CsCl-type EuSe was studied in r2SCAN+rVV10, where its magnetic moment equals 7.0 μB/formula unit.
MnRhGe (Pnma) was studied in r2SCAN meta-GGA, where its magnetic moment equals 3.92 μB/formula unit.
Ba2SbH (P4/nmm) was studied in r2SCAN+rVV10, where its magnetic moment equals 0.00 μB/formula unit.
Within GGA-PBEsol, CrRuFeAl (F-43m) (remark: another spin order may be lower) is found to have a magnetic moment of 0.97 μB/formula unit.
Within r2SCAN meta-GGA, VMn2Ga5 (I4/mmm) is found to have a magnetic moment of 4.42 μB/formula unit.
Ho2Co2Ga (Immm) was studied in r2SCAN meta-GGA (remark: 4f moments left out), where its magnetic moment equals 2.35 μB/formula unit.
VNICl3 (P-1) was studied in r2SCAN+D4, where its magnetic moment equals 0.00 μB/formula unit.
Co3Pd2Fe3 (P3m1) was studied in GGA-PBEsol (remark: another spin order may be lower), where its magnetic moment equals 13.28 μB/formula unit.
Within HSE06 hybrid DFT, beta-NaFeO2 is found to have a magnetic moment of 0.00 μB/formula unit.
Within HSE06 hybrid DFT, Y13HfGe7Se7 (R3) is found to have a magnetic moment of 0.00 μB/formula unit.
Within r2SCAN meta-GGA, PbGa8Si7O28 (P1) is found to have a magnetic moment of 0.00 μB/formula unit.
MoRuIr6Co4 (P-1) was studied in r2SCAN meta-GGA (remark: another spin order may be lower), where its magnetic moment equals 7.64 μB/formula unit.